Calculated properties

ZnCu2Ca5 (I4/mcm) by DFT (r2SCAN) -> ΔE_hull 3 meV/atom, cohesive energy per atom 2.58 eV/atom, electronic density of states at the Fermi level N(EF) 0.65 per eV per atom, band value of the electronic specific heat coefficient 12.32 mJ/(mol K²), ρ_calc 2.94 g/cm^3
CuSrSe2 (Cmcm), +2.4% biaxial strain in the (001) plane, other dimensions held by PBEsol+DMFT -> Sommerfeld parameter γ 1.312 mJ/(mol K²)
NiMg5 (P4/mmm) by PBEsol+DMFT -> Sommerfeld parameter γ 6.972 mJ/(mol K²)
ZrTi5Pd6 (Cmmm) by DFT (r2SCAN) -> ΔE_hull 57 meV/atom, cohesive energy per atom 5.02 eV/atom, electronic density of states at the Fermi level N(EF) 0.86 per eV per atom, band value of the electronic specific heat coefficient 24.5 mJ/(mol K²), ρ_calc 8.42 g/cm^3
V3O2F5 (Immm) by r2SCAN+U -> vibrational entropy at 50 K 13 J/(mol K), vibrational entropy at 100 K 45 J/(mol K), vibrational entropy at 200 K 123 J/(mol K), vibrational entropy at 298 K 193 J/(mol K), vibrational entropy at 600 K 345 J/(mol K), vibrational entropy at 1000 K 467 J/(mol K)
AlAg2Ca6 (Immm) by DFT (r2SCAN) -> ΔE_hull 24 meV/atom, cohesive energy per atom 2.63 eV/atom, electronic density of states at the Fermi level N(EF) 0.68 per eV per atom, band value of the electronic specific heat coefficient 14.49 mJ/(mol K²), ρ_calc 2.87 g/cm^3
BiNi2Mg (Cmcm) by PET-OMat, harmonic, on a structure that the potential relaxed and DFT didn't -> edge ratio ν_high/ν_low of the lowest-lying vibrational band gap predicted by an ML potential (1 for a gapless spectrum) 1, EZP (ML potential) 28.6 meV/atom, vibrational entropy at 298 K by a learned potential 148.8 J/(mol K)
La2CoAg (P21/m), -1.5% uniaxial strain along [010] by PBEsol+DMFT -> Sommerfeld parameter γ 8.044 mJ/(mol K²)
Ga5IrNb (P4/mmm) by PBEsol+DMFT -> Sommerfeld parameter γ 8.134 mJ/(mol K²)
Ga3Pt4PdY2 (P-4m2) by DFT (r2SCAN) -> ΔE_hull 71 meV/atom, cohesive energy per atom 5.35 eV/atom, electronic density of states at the Fermi level N(EF) 0.37 per eV per atom, band value of the electronic specific heat coefficient 8.7 mJ/(mol K²), ρ_calc 11.55 g/cm^3, SOC-corrected formation energy -0.972 eV/atom
OsV2 (P-3m1) by PBEsol+DMFT -> Sommerfeld parameter γ 5.043 mJ/(mol K²)
Zr2GeSb (R-3m) by DFT (r2SCAN) -> ΔE_hull 35 meV/atom, cohesive energy per atom 5.26 eV/atom, electronic density of states at the Fermi level N(EF) 0.50 per eV per atom, band value of the electronic specific heat coefficient 4.72 mJ/(mol K²), ρ_calc 6.90 g/cm^3, SOC-corrected formation energy -0.814 eV/atom